F4̄3m indium phosphide (110)/Pna2₁ bismuth indate (010) | r2SCAN+rVV10 | separation work 1.34 J/m² | shortest film–substrate distance 2.15 angstrom | interface dipole 0.248 eV
CuInAl4Se8 (space group C2) | r2SCAN meta-GGA | E_hull 0.0 meV atom⁻¹ | cohesive energy (E_coh) 3.80 eV/atom | ρ 4.39 g/cc
Cd2MgSeTe2 (space group P3m1) | DFT (PBEsol) (remark: doubtful) | c-axis lattice thermal conductivity at room temperature 3.552 W/m·K
H₄K₂Zn (space group Pnma, no. 62) | r2SCAN meta-GGA | formation enthalpy -0.33 eV/atom
IrGa2 (space group Cmcm) | r2SCAN+rVV10 | magnetization M 0.00 μB/atom
cubic MoC (space group Fm-3m) | DFT (PBEsol) | electronic density of states near the Fermi level (within about 0.4 eV) 0.600 states/eV per atom
C₂CdN₄Sr (space group P2/m, no. 10) | r2SCAN meta-GGA | ρ 3.856 g/cc | mean nearest-neighbour distance 1.540 angstrom | average nearest-neighbor distance around Cd (CN = 6) 2.425 angstrom | average nearest-neighbor distance around Sr (CN = 6) 2.580 angstrom
Ba₂OSb₂Zn₂ (space group P6₃/mmc, no. 194) | r2SCAN+rVV10 | energy offset between the first and second valence bands 0.00 eV
C₂Fe₂Li₅O₁₄P₂ (space group P1, no. 1) | r2SCAN+U shifted to the HSE06 gap | computed blueshift of the absorption onset from the bandgap 2.14 eV | lowest photon energy with direct absorption coefficient α_dir ≥ 10 μm⁻¹ 4.22 eV | α_direct at λ = 589 nm 0.096 per μm | ideal PCE at 0.5 μm absorber thickness (direct transitions only) 3.4 %
Ag₂InMg₇ (space group P3m1, no. 156) | r2SCAN meta-GGA | computed band gap Eg 0.00 eV
Al₂Mg₂S₅ (space group P3̄m1, no. 164), nickel at the magnesium position | r2SCAN+rVV10 with HSE06 band edges | emission FWHM at room temperature for electron capture in charge state +1 0.46 eV
Mg4ZnCd3Ga4 (space group P-43m) | DFT-LDA (remark: doubtful: it includes the strain energy of another functional's geometry) | formation enthalpy 0.02 eV/atom
Cu₂RhZr (space group I4/mmm, no. 139) | r2SCAN meta-GGA | free-carrier plasma frequency 4.71 eV | RMS Fermi velocity 6.02 ×10⁵ m/s | interconnect figure of merit ρλ 15.2 ×10⁻¹⁶ Ω m² | ħω_p,min 3.80 eV | plasma frequency along the direction where it is highest 5.11 eV | ρλ along the most favorable axis 13.1 ×10⁻¹⁶ Ω m²
CeCl₆Cs₂ (space group P3̄m1, no. 164) | r2SCAN+rVV10 | EFG tensor eigenvalue Vzz for Cs -0.98 ×10²¹ V/m² | electric field gradient asymmetry η at the cesium nucleus 0.00 | magnitude of CQ(Cs) 0.081 MHz | highest NQR transition frequency for Cs 0.017 MHz | EFG tensor eigenvalue Vzz for Ce 3.14 ×10²¹ V/m² | electric field gradient asymmetry η at the cerium nucleus 0.00
MnO₆SbV (space group Pbcn, no. 60), at 600 K | r2SCAN+U | a-axis lattice thermal conductivity of a single 100 nm grain 3.4 W/m·K | κL along b in a single 100 nm grain 1.7 W/m·K | lattice thermal conductivity κL of an individual 100 nm crystallite along the c axis 4.6 W/m·K
Ag₅Ca₆Sb (space group Immm, no. 71) | r2SCAN meta-GGA | average Bader volume of Ca 15.1 Å³ | average Bader volume of Ag 34.6 Å³ | average Bader volume of Sb 43.8 Å³